| Compound | Space group | Case | Functional | Remark | Result |
|---|---|---|---|---|---|
| monoclinic SnZnAg3 | P2_1/m, monoclinic | - | DFT (r2SCAN) | - | mean Bader charge on silver atoms -0.16 e; mean Bader charge on zinc atoms 0.21 e; mean Bader charge on tin atoms 0.26 e |
| orthorhombic Al3Ni2La | Cmcm, orthorhombic | - | DFT (r2SCAN) | - | net magnetic moment μ 0.00 μB per atom |
| amorphous As32S63Se5 | - | - | r²SCAN+rVV10 | a learned potential made the glass | dens. 2.963 g/cm^3; modulus of elasticity in tension 12.679 GPa; average CN 2.320; mean bond length ⟨d⟩ 2.256 Å; per-atom formation energy -0.028 eV/atom |
| TiHf3Mo2C3 | P3m1 | on the lattice of TiNb3Mo2C3 | hybrid DFT (HSE06) | - | N(E) within ~0.2 eV of E_F 0.538 states/eV per atom |
| monoclinic Au4La3Ba | Pm, monoclinic | - | DFT (r2SCAN) | - | imaginary dielectric function ε_2 (interband only) at 0.5 eV 66; imaginary dielectric function ε_2 (interband only) at 0.75 eV 45; imaginary dielectric function ε_2 (interband only) at 1 eV 39; imaginary dielectric function ε_2 (interband only) at 1.25 eV 30; imaginary dielectric function ε_2 (interband only) at 1.5 eV 21; imaginary dielectric function ε_2 (interband only) at 2 eV 11 |
| β-Ga2O3 | C2/m, monoclinic | point defect C_{O}, site 4i at 0.5 0 0.76 | r²SCAN with HSE06 band edges | further charges may be stable | number of unpaired electrons (q = +4) 0.00; number of unpaired electrons (q = +3) 1; number of unpaired electrons (q = +2) 0.00; number of unpaired electrons (q = +1) 1; number of unpaired electrons (q = 0) 0.00; number of unpaired electrons (q = -1) 1 |
| orthorhombic Al3Ca2Ge | Pmm2, orthorhombic | - | DFT (r2SCAN) | - | plasma frequency ω_p 3.69 eV; rms band velocity at the Fermi level 5.73 ×10⁵ m/s; ρ_0λ product 21.9 ×10⁻¹⁶ Ω m²; smallest principal plasma frequency 3.36 eV; maximum plasma frequency 4.04 eV; product of bulk resistivity and mean free path (ρ_0λ) along the optimal axis 18.1 ×10⁻¹⁶ Ω m² |
| MgAu2In | Fm-3m | - | DFT (r2SCAN) | - | nearest-neighbour bond length d(Au–In) 2.89 Å; nearest-neighbour bond length d(Mg–Au) 2.89 Å |